{"formula": "Hg3Cl2", "sg": "C2/m, monoclinic", "xc": "r2SCAN+rVV10", "formation energy from the elements [eV atom⁻¹]": -0.6}
{"formula": "Sr4SbBr5", "sg": "Immm, orthorhombic", "xc": "r2SCAN+rVV10", "formation energy from the elements [eV atom⁻¹]": -2.1}
{"formula": "RbAu2Br7", "sg": "P1, triclinic", "xc": "r2SCAN+rVV10", "formation energy from the elements [eV atom⁻¹]": -0.6}
{"formula": "RbBrF6", "sg": "R-3", "xc": "r2SCAN", "formation energy from the elements [eV atom⁻¹]": -1.6}
{"formula": "cubic double perovskite Sr2CrTaO6", "xc": "r2SCAN", "formation energy from the elements [eV atom⁻¹]": -3.2}
{"formula": "YAs2P3", "sg": "P21/m", "xc": "r2SCAN", "formation energy from the elements [eV atom⁻¹]": -0.6}
{"formula": "InCl3", "sg": "C2/m", "experiment": "formation enthalpy -128.5 kcal/mol (298 K)", "xc": "optB86b-vdW", "formation energy from the elements [eV atom⁻¹]": -1.3}
{"formula": "Na3Au", "sg": "Cmme, orthorhombic", "xc": "PBEsol", "formation energy from the elements [eV atom⁻¹]": -0.1}
{"formula": "Sb2S3 (antimony trisulfide)", "sg": "P2_1/m, monoclinic", "experiment": "Sb2S3 (amorphous): formation enthalpy -35.2 kcal/mol, or -0.305 eV/atom (298 K, orange form)", "xc": "r2SCAN+rVV10", "formation energy from the elements [eV atom⁻¹]": -0.3}
{"formula": "MnMoCl5", "sg": "C222_1, orthorhombic", "xc": "r2SCAN+U+rVV10", "formation energy from the elements [eV atom⁻¹]": -1.4}
{"formula": "CsAu3Tl2As2", "sg": "R-3m", "xc": "r2SCAN+rVV10", "formation energy from the elements [eV atom⁻¹]": -0.2}
{"formula": "Lu2SbHO2", "sg": "Fmm2, orthorhombic", "xc": "r2SCAN+D3", "formation energy from the elements [eV atom⁻¹]": -2.3}
{"formula": "cubic BaSnO3", "sg": "Pm-3m", "xc": "r2SCAN", "formation energy from the elements [eV atom⁻¹]": -2.5}
{"formula": "LiTiReAs", "sg": "F-43m, cubic", "xc": "r2SCAN", "formation energy from the elements [eV atom⁻¹]": -0.2}
{"formula": "BiCuOS (bismuth copper oxysulfide)", "sg": "P4/nmm, tetragonal", "xc": "PBE", "formation energy from the elements [eV atom⁻¹]": -0.7}
{"formula": "Rb2(BF4)(HF2)", "sg": "R3m, rhombohedral", "xc": "r2SCAN+rVV10", "formation energy from the elements [eV atom⁻¹]": -2.9}